Computed values

Calculations on Rb$_{3}$NaIrO$_{4}$ (#15) with DFT-r2SCAN yield an Ir spin moment magnitude (with SOC) of 1.12 μB and an O spin moment magnitude (with SOC) of 0.27 μB.
Calculations on natisite-type Na$_{2}$TiGeO$_{5}$ with DFT-r2SCAN yield an energy above hull (E$_{hull}$) of 0.0 meV/atom, a cohesive energy of the solid of 5.21 eV/atom and a ρ$_{calc}$ of 3.61 g/cm³. Measurements on it find a density of 3.56 g/cm³ (single crystal, X-ray density, X-ray diffraction).
Calculations on Cl on the O site (ClO) (next to 1 Hf and 2 Sn) in HfSn$_{2}$GeO$_{8}$ (#115) (substituted fraction x = 1/16) with mBJ yield a calculated largest spacing between adjacent energy levels near the Fermi level of 2.523 eV and a calculated ε(lowest unoccupied) − ε(highest occupied) of 0.000 eV.
Calculations on B2 IrGa with DFT-r2SCAN yield a shear modulus of elasticity of 69 GPa and a Young's modulus of elasticity of 188 GPa.
Calculations on SrCaMg$_{2}$Si$_{2}$ (#164) with DFT-r2SCAN yield a hyperbolic bandwidth of 0.00 eV and an avg. Im ε$_{inter}$ for λ from 800 to 2500 nm of 3.4.
Calculations on CuV$_{2}$O$_{6}$ (#2) with r²SCAN+U, with HSE06's ε∞ yield a highest Γ-point phonon frequency including LO–TO splitting of 1018 cm^-1.
Calculations on FeP$_{2}$O$_{7}$ (#4) with r²SCAN+U yield a conduction-band effective mass of 3.50 mₑ.
Calculations on CoCd4Po5 (I-4) with DFT-r2SCAN yield a mean Co spin magnetic moment including the spin polarization it induces of 2.91 μB.
With DFT-r2SCAN, we obtain for TiCoRhPt (#47) (remark: metallic, and in good metals electrons carry most of the heat) a K/G of 1.94, a longitudinal elastic wave velocity (v$_{l}$) of 5.53 km s⁻¹, a transverse wave speed c$_{T}$ of 3.05 km s⁻¹, an average acoustic velocity of 3.40 km s⁻¹, a θ$_{Debye}$ of 423 K and a minimum phonon thermal conductivity of 1.1 W/(m·K).
Calculations on Na$_{4}$VS$_{4}$ (#121) with r²SCAN+rVV10 shifted to the HSE06 gap yield a refractive index for 589 nm light polarised normal to the c axis of 2.03 and a n (E ∥ c, λ = 589 nm) of 2.08.
With r²SCAN+rVV10, we obtain for body-centered tetragonal In(001) grown on hexagonal GaN(10$\bar{1}$0) (remark: this method failed a lab check: work of separation) a work per unit area to separate the interface into two free surfaces of 1.38 J/m².
Calculations on Na$_{2}$MnGe$_{2}$Se$_{6}$ (#140) with r²SCAN+rVV10 yield a formation energy of -0.74 eV/atom.
With DFT-r2SCAN, we obtain for ZrPt$_{2}$S$_{6}$ (#12) (remark: doubtful) a conduction-band effective mass of 0.81 mₑ.
Calculations on Ca$_{2}$Au$_{3}$Zn (#8) with DFT-r2SCAN yield a bulk elastic modulus of 71 GPa.
With DFT-r2SCAN, we obtain for Nb$_{2}$W$_{3}$Mo$_{2}$ (#166) an elastic stiffness C11 of 413 GPa, an elastic stiffness C12 of 181 GPa, an elastic stiffness C13 of 203 GPa, an elastic stiffness C33 of 384 GPa, an elastic stiffness C44 of 135 GPa and an elastic stiffness C14 of -25.4 GPa.
With DFT-HSE06, we obtain for In$_{3}$Al$_{2}$P$_{4}$Sb (#44) a calculated direct band gap of 1.324 eV.
Calculations on AgCuS (#62) with r²SCAN + SOC (remark: The undoped crystal's own electrons and holes change the coefficient by 10 μV/K or more up to 10¹⁸ per cm³ at 600 K and up to 10¹⁹ at 900 K, and the second set's often at heavier doping and lower temperature too. Those values, of which some even have their sign reversed, hang on the gap, and on giving electrons and holes the same relaxation time. r2SCAN usually makes a gap too narrow) yield an electrical conductivity per relaxation time σ/τ of the undoped material at 300 K of 7.9e-06 ×10¹⁸ per Ω m s, an electrical conductivity per relaxation time σ/τ of the undoped material at 600 K of 0.015 ×10¹⁸ per Ω m s and an electrical conductivity per relaxation time σ/τ of the undoped material at 900 K of 0.26 ×10¹⁸ per Ω m s.
Calculations on Ca$_{4}$Ni$_{2}$RuC$_{5}$ (#12) with DFT-r2SCAN yield an average Bader volume of Ca of 13.9 Å3, an average Bader volume of Ni of 18.1 Å3, an average Bader volume of Ru of 25.7 Å3 and an average Bader volume of C of 15.0 Å3.
With DFT-r2SCAN, we obtain for Tl$_{2}$NiPd$_{3}$Se$_{6}$ (#164) a conduction-band effective mass of 0.30 mₑ.
Calculations on ZrRh$_{4}$Ga$_{3}$ (#166) (under biaxial strain of +1% in the (0001) plane) with PET-MAD-S 1.6 (machine-learned potential) yield an energy difference ΔE with respect to the unstrained lattice of 2.357 meV/atom and a mean biaxial stress (tension positive) of 2.565 GPa.
With a symmetry test for piezoelectricity, we obtain for monoclinic LiCaMgFeO4 (P21/m) a maximum energy harvesting figure of merit e$_{31}$,f²/ε of 0.0 GPa, a hydrostatic charge constant (d$_{h}$) of 0.0 pC/N, a largest shear piezoelectric strain constant of 0.0 pC/N and a maximum thickness-shear electromechanical coupling coefficient k² of 0.0 %.
Calculations on melt-quenched amorphous GeSbSe (atomic ratio Ge:Sb:Se = 26:17:57) with r²SCAN+rVV10 (remark: a learned potential made the glass) yield an electronic dielectric constant of 9.75 and an ε(0) of 20.0.
With r²SCAN+rVV10, we obtain for orthorhombic Ga2ThBr6 (gallium thorium bromide) (Pnnm) an energy above hull (E$_{hull}$) of 98 meV/atom, a cohesive energy of the solid of 3.65 eV/atom, a ρ$_{calc}$ of 4.43 g/cm³ and a formation enthalpy with spin-orbit coupling of -1.277 eV/atom.
Calculations on CsSb$_{2}$F$_{7}$ (#15) with DFT-r2SCAN yield a Cs 5p PDOS per atom integrated over occupied states of 6.0, a VBM-referenced center of mass of the occupied Cs 5p partial DOS of -5.60 eV, a Sb 5s PDOS per atom integrated over occupied states of 1.6, a VBM-referenced center of mass of the occupied Sb 5s partial DOS of -4.96 eV, a Sb 5p PDOS per atom integrated over occupied states of 1.2 and a VBM-referenced center of mass of the occupied Sb 5p partial DOS of -3.49 eV.
With DFT-PBEsol, we obtain for Cs$_{2}$CuNbSe$_{4}$ (#70) a formation energy of -0.97 eV/atom.
Calculations on Sc$_{2}$Hf$_{2}$Ir$_{3}$ (#166) with DFT-r2SCAN yield a V/N of 19.0 Å³ per atom.
With r²SCAN+rVV10, we obtain for NaInGeS$_{4}$ (#63) an electron effective mass along c of 0.17 mₑ, a conduction-band effective mass along b of 0.45 mₑ and an electron effective mass along the a axis of 0.47 mₑ.
Calculations on LaNi$_{3}$PdGa (#10) with DFT-r2SCAN yield a DOS at E$_{F}$ of 0.39 per eV per atom.
With DFT-r2SCAN, we obtain for CaNbO$_{3}$ (#161) a Drude plasma frequency of 4.12 eV, a root-mean-square Fermi velocity of 5.03 ×10⁵ m/s, a ρλ of 14.8 ×10⁻¹⁶ Ω m², a min. plasma freq. of 4.06 eV, a maximum plasma frequency of 4.22 eV and a resistivity × MFP along the best axis of 14.1 ×10⁻¹⁶ Ω m².
Calculations on Ba$_{2}$AgO$_{2}$F (#166) with DFT-r2SCAN yield an ε(0) of 10.7.
Calculations on BaPdIn (P213) with DFT-r2SCAN (remark: metallic, and in good metals electrons carry most of the heat) yield a K/G of 5.60, a longitudinal elastic wave velocity (v$_{l}$) of 2.81 km s⁻¹, a transverse wave speed c$_{T}$ of 1.07 km s⁻¹, an average acoustic velocity of 1.21 km s⁻¹, a θ$_{Debye}$ of 114 K and a minimum phonon thermal conductivity of 0.28 W/(m·K).
Calculations on Mg$_{2}$Te$_{3}$O$_{8}$ (#15) with DFT-r2SCAN yield an ε$_{inf}$ of 3.69, a phonon contribution to the static permittivity of 11.2, a refractive index of 1.92, a birefringence Δn of 0.258, a reflectivity below the band gap of 0.099 and an electronic polarizability of 21.4 Å³ per formula unit.